r2SCAN meta-GGA predicts that Na5CeO5 (space group C2/m) has a Ce 5d projected DOS at the Fermi level (states/eV per Ce atom) of 0.008, a Ce 4f projected DOS at the Fermi level (states/eV per Ce atom) of 0.63 and an O 2p projected DOS at the Fermi level (states/eV per O atom) of 0.90. r2SCAN meta-GGA predicts that Na2Tl intermetallic (space group C2221) has a Tl 6s projected DOS at the Fermi level (states/eV per Tl atom) of 0.027 and a Tl 6p projected DOS at the Fermi level (states/eV per Tl atom) of 0.26. r2SCAN+U predicts that Ni2CoFe3(PO4)6 (space group R3) has a Ni 3d projected DOS at the Fermi level (states/eV per Ni atom) of 0.13, a Co 3d projected DOS at the Fermi level (states/eV per Co atom) of 0.25, a Fe 3d projected DOS at the Fermi level (states/eV per Fe atom) of 0.28, a P 3p projected DOS at the Fermi level (states/eV per P atom) of 0.006 and an O 2p projected DOS at the Fermi level (states/eV per O atom) of 0.54. r2SCAN meta-GGA predicts that MgSn4 intermetallic (space group P21/c) has a Sn 5s projected DOS at the Fermi level (states/eV per Sn atom) of 0.070 and a Sn 5p projected DOS at the Fermi level (states/eV per Sn atom) of 0.34.